Hf₃SnO₈ [P1, #1] was studied in HSE06 hybrid DFT, where its calculated VBM–CBM gap equals 5.34 eV.
Within HSE06 hybrid DFT, tin-site aluminum in Cu₂ZnSnSeS₃ [P1, #1] is found to have an acceptor level (0/−) above E_v of 0.06 eV and an acceptor level (0/−) below E_c of 1.10 eV.
Within r2SCAN + SOC, Ba₂Cu₂HfS₅ [C2/m, #12] (remark: The undoped crystal's own electrons and holes change the coefficient by 10 μV/K or more up to 10¹⁹ per cm³ at 600 K and up to 10²⁰ at 900 K, and the second set's often at heavier doping and lower temperature too. Those values, of which some even have their sign reversed, hang on the gap, and on giving electrons and holes the same relaxation time. r2SCAN usually makes a gap too narrow. HSE06 gives these bands a gap of 1.07 eV) is found to have a σ/τ (undoped, 300 K) of 0.00056 ×10¹⁸ per Ω m s, a σ/τ (undoped, 600 K) of 0.084 ×10¹⁸ per Ω m s and a σ/τ (undoped, 900 K) of 0.60 ×10¹⁸ per Ω m s.
Within r2SCAN with HSE06 band edges, interstitial hydrogen in YScO₃ [Ibca, #73] (at the defect's most favorable μ limit) is found to have a ΔE_f(q = +1) with the Fermi energy at the VBM of -2.19 eV and a ΔE_f(q = -1) with the Fermi energy at the VBM of 4.97 eV.
Within rSCAN, LiAg3 [Pm-3m] is found to have a V/N of 16.5 Å^3/atom.
Within AM05, IrNi3Ag6Al2 [P3m1] is found to have an electronic density of states near the Fermi level (within about 0.4 eV) of 0.630 states/eV per atom.
Within r2SCAN meta-GGA, CaRhSn [P-62m, #189] is found to have an optical dielectric constant (real part, 633 nm) of -5.4 and a dielectric loss factor ε″ at 633 nm wavelength of 19.
Within r2SCAN meta-GGA, Pb2As2O5 [P21/c] is found to have a centroid of the Pb-projected phonon DOS of 78 1/cm, a centroid of the As-projected phonon DOS of 234 1/cm and a centroid of the O-projected phonon DOS of 388 1/cm.
Zr₃Be₂B₄ [C2/m, #12] was studied in r2SCAN meta-GGA, where its density of states at the Fermi level equals 0.29 per eV per atom.
RbDyS₂ [R-3m, #166] was studied in r2SCAN and r2SCAN+rVV10, where its ε(0) equals 11.0.
Within r2SCAN+rVV10, La4P2Cl3 [P-3m1] is found to have a CIE 1976 lightness of 38, a CIELAB red-green coordinate a* of 2, a colour coordinate b* of -21 and a metric chroma C*_ab of 21.
LaPt₃Zn₂ [P6/mmm, #191] was studied in r2SCAN meta-GGA, where its hyperbolic bandwidth equals 0.00 eV and its interband ε_2 averaged over 800–2500 nm equals 38.